Formula & Symmetry & Method & Remark & ΔE$_{mix}$ vs. Fm$\bar{3}$m BaO and Fm$\bar{3}$m BaTe [meV per atom] \\
\hline
Ba$_{2}$TeO & P4/mmm, #123 & r2SCANh & doubtful: it includes the strain energy of another functional's geometry & 572.8 \\